Computed values

With PBEsol+SOC, we obtain for NaCl-type CdTe a volume of the unit cell (8 atoms) of 216.9 Å³.
Calculations on CdZn5Se6 [No. 156] with PBEsol yield a volume of the unit cell of 279.2 Å³ and a number of atoms in the cell of 12.
With r2SCAN, we obtain for Ti3O [P-31c] a volume of the unit cell (Z = 4) of 216.0 Å³ and a volume per atom of 13.50 Å³.
Calculations on Ta3V2CN4 [No. 156] with PBEsol yield a volume of the unit cell (10 atoms) of 99.14 Å³.
With PBEsol, we obtain for Zr2Fe8Si3Ge [No. 38] a volume of the unit cell of 347.7 Å³ and a number of formula units Z of 2.
Calculations on Cu2InAlTe4 [No. 82] with PBEsol yield a volume of the unit cell of 450.6 Å³ and a number of formula units Z of 2.
Calculations on MgCu2 Laves phase with PW91 yield a volume of the unit cell (Z = 8) of 349.8 Å³.
With r²SCAN+rVV10, we obtain for Ag2ZnSnTe3Se [Cm] a volume of the unit cell of 481.3 Å³, a number of atoms in the cell of 16 and a volume per atom of 30.08 Å³.
Calculations on Cs2I3BrF2 [I4mm] with r2SCAN yield a volume of the unit cell (Z = 2) of 607.4 Å³ and a volume per atom of 37.96 Å³.
Calculations on CdNpVO6 [C2/c] with r2SCAN yield a volume of the unit cell (36 atoms) of 513.0 Å³ and a volume per atom of 14.25 Å³.
With r2SCAN, we obtain for Rb2K2CdBi2 [R-3m] a volume of the unit cell (hexagonal axes) of 1037 Å³ and a number of formula units Z of 3.
Calculations on LuIrFeB2 [No. 119] with PBEsol yield a volume of the unit cell of 119.0 Å³ and a number of formula units Z of 2.
Calculations on NbAlF3 [No. 221] with PBEsol yield a volume of the unit cell of 74.69 Å³, a number of atoms in the cell of 5 and a volume per atom of 14.94 Å³.
With r²SCAN+rVV10, we obtain for Hg2MoO4·H2O [No. 15] a volume of the unit cell of 593.6 Å³ and a number of formula units Z of 4.
Calculations on MgZrPdCd [F-43m] with PET-OMat-S (machine-learned potential) yield a volume of the unit cell (Z = 4) of 307.0 Å³.
With r²SCAN+D3(BJ), we obtain for anticotunnite Li2S a volume of the unit cell of 166.6 Å³ and a number of formula units Z of 4.
With r2SCAN, we obtain for AuTl5Bi2 [C2/c] a volume of the unit cell (Z = 4) of 970.6 Å³ and a volume per atom of 30.33 Å³.
Calculations on BaZnOS [Cmcm] with HSE06 yield a volume of the unit cell (16 atoms) of 313.4 Å³.
Calculations on Mg2GaAl2 [No. 10] with mBEEF yield a volume of the unit cell of 91.66 Å³ and a number of atoms in the cell of 5.
Calculations on HfPo [Fm-3m] with r2SCAN yield a volume of the unit cell of 216.7 Å³ and a number of atoms in the cell of 8.
With PBE, we obtain for B2 RuZr a volume of the unit cell (Z = 1) of 35.07 Å³ and a volume per atom of 17.54 Å³.
With r²SCAN+rVV10, we obtain for KTa30W4Sb4 [No. 123] a volume of the unit cell of 757.8 Å³, a number of atoms in the cell of 39 and a volume per atom of 19.43 Å³.
With rev-vdW-DF2, we obtain for HSi2O3Br [No. 1] a volume of the unit cell of 129.4 Å³ and a number of formula units Z of 1.
With r2SCAN, we obtain for SmCo3B2 [P6/mmm] (remark: doubtful) a volume of the unit cell (6 atoms) of 65.20 Å³.
With r2SCAN, we obtain for SrMg3Ge2 [No. 224] a volume of the unit cell (Z = 2) of 314.2 Å³.
Calculations on HfTe2 [No. 164] with LDA yield a volume of the unit cell of 82.98 Å³ and a number of atoms in the cell of 3.
With PBEsol, we obtain for NaLi2LaSb2 [No. 164] a volume of the unit cell of 143.1 Å³ and a number of atoms in the cell of 6.
With r2SCAN, we obtain for Ta2VC3 [No. 164] a volume of the unit cell of 62.81 Å³, a number of atoms in the cell of 6 and a volume per atom of 10.47 Å³.
Calculations on Pd2GaAl2 [No. 12] with PET-OMat-S (machine-learned potential) yield a volume of the unit cell (Z = 2) of 164.6 Å³.
Calculations on Cs6PAs [P-6m2] with PBE yield a volume of the unit cell of 397.3 Å³ and a number of formula units Z of 1.
With r2SCAN, we obtain for Cs3FeO3 [No. 14] a volume of the unit cell (28 atoms) of 665.3 Å³ and a volume per atom of 23.76 Å³.
With r2SCAN, we obtain for Ti2Ag [I4/mmm] a volume of the unit cell (6 atoms) of 102.5 Å³ and a volume per atom of 17.08 Å³.